First-principles data

## cubic Rh7Ti [Fm-3m, #225]
PET-MAD-S 1.6 (machine-learned potential) results
cell volume: 442.1 Å³
number of atoms in the cell: 32

## orthorhombic PbInLa2Si2 [Imm2, #44]
DFT (PBEsol) results
cell volume: 311.9 Å³
number of formula units Z: 2
volume per atom: 25.99 Å³

## AgAlS2 [Pna21]
r2SCAN+D4 results
cell volume (Z = 4): 336.7 Å³
volume per atom: 21.05 Å³

## tetragonal AuFe [P4/nmm, #129]
PET-OMat-S (machine-learned potential) results
cell volume (4 atoms): 60.25 Å³

## rhombohedral Ga2Li3 [R-3m, #166]
DFT (PBEsol) results
cell volume (hexagonal axes): 219.8 Å³
number of formula units Z: 3

## AlGaP2 [P-4m2]
r2SCAN meta-GGA results
cell volume (4 atoms): 81.59 Å³
volume per atom: 20.40 Å³

## monoclinic Zn3RhSb3 [C2/m, #12]
r2SCAN+rVV10 results
cell volume (Z = 8): 1194 Å³

## CN [Pnnm]
WC results
cell volume (8 atoms): 48.94 Å³
volume per atom: 6.117 Å³